First-principles data

| formula | symmetry | case | functional | remark | result |
|---|---|---|---|---|---|
| bilayer with GaSe on top of WSeTe | - | - | r2SCAN+rVV10 with HSE06 band edges | this method failed a lab check: barrier for holes | valence band discontinuity ΔEv (positive if higher in WSeTe) 1.631 eV |
| Sc2MnGeC | P4/mmm | - | DFT-r2SCAN | - | Sc 3d partial density of states at the Fermi level per eV per Sc atom 0.23; Mn 3d partial density of states at the Fermi level per eV per Mn atom 0.13; Ge 4s partial density of states at the Fermi level per eV per Ge atom 0.008; Ge 4p partial density of states at the Fermi level per eV per Ge atom 0.087; C 2p partial density of states at the Fermi level per eV per C atom 0.029 |
| CsAu2PS4 | I222 | - | r2SCAN+rVV10 | - | ΔE_hull 41 meV/atom; energy of cohesion 3.56 eV atom⁻¹; ρ_calc 5.32 g/cm^3; ΔHf (incl. SOC) -0.516 eV atom⁻¹ |
| a-Al0.56Si0.44O0.79N0.62 | - | - | r2SCAN+rVV10 | a learned potential made the glass | volumetric mass density 3.007 g/cm^3; E 181.033 GPa; average coordination number of the cations 4.233; mean bond length ⟨d⟩ 1.786 angstrom; per-atom formation energy -2.210 eV atom⁻¹ |
| Cs2KPuI6 | Fm-3m | - | r2SCAN+rVV10 shifted to the HSE06 gap | - | refractive index extrapolated to infinite wavelength 1.74; ε_inf 3.02; optical constant n at 589 nm 1.77; Abbe no. 30; direct absorption onset at α = 1 μm⁻¹ 4.16 eV; calculated absorption onset relative to the band gap 1.06 eV |
| Ta5Nb2C7 | R-3m | - | r2SCAN+SOC | - | ΔEf -0.73 eV atom⁻¹ |
| Li2SrZr2N4 | R-3m | - | DFT-HSE06 | - | net magnetic moment μ 0.00 μB/atom |
| Zr3Ni4Ge2Si2 | Immm | (010)-plane biaxial strain: +1% | PET-OMat-S (machine-learned potential) | - | mean atomic volume 14.9 Å3/atom |
| MgMnRh2C | P4/mmm | - | DFT-r2SCAN | - | product of resistivity and electron mean free path along the least favourable axis 38.1 ×10⁻¹⁶ Ω m² |
| CsLi2OsCl8 | P-1 | - | r2SCAN+rVV10 | - | hole effective mass at 2° from the b axis 5.6 m_0; effective hole mass 20° away from the [10−1] direction 47 m_0 |
| amorphous 74.3SiO2-20.9ZrO2-4.7B2O3 (mol%) | - | - | r2SCAN+rVV10 | a learned potential made the glass | volumetric mass density 2.736 g/cm^3; E 60.254 GPa; average coordination number of the cations 4.167; mean bond length ⟨d⟩ 1.707 angstrom; per-atom formation energy -3.040 eV atom⁻¹ |
| RbNi2Se3 | R-3m | - | DFT-r2SCAN | - | mean atomic volume 24.2 Å3/atom |
| BaGe(AsO4)2 | C2/m | - | DFT-HSE06 | - | ΔEf -1.79 eV atom⁻¹ |
| CaPtH4 | Immm | - | DFT-PBEsol | - | directionally averaged hole effective mass (harmonic mean) 0.446 m_0; modulus of rigidity (Hill average) 20.13 GPa; VRH-averaged elastic modulus E 53.29 GPa; ν_VRH 0.324; longitudinal acoustic velocity (polycrystalline average) 3.473 km s⁻¹ |
| C12H14I2N2Zn | C2/c | - | r2SCAN+rVV10 | - | nitrogen 2p occupation number per atom 4.1; N 2p-band center vs. VBM (occupied states) -6.22 eV; hydrogen 1s occupation number per atom 0.6; H 1s-band center vs. VBM (occupied states) -5.84 eV; zinc 3d occupation number per atom 10; Zn 3d-band center vs. VBM (occupied states) -5.74 eV |
| magnesium tin nitride (MgSnN2) | Pna21 | p-type carriers | HSE06 with spin–orbit coupling | - | (S²σ/τ)_max at T = 300 K subject to abs(S) ≥ 100 μV/K 9.0 ×10¹⁰ W/(m K² s) |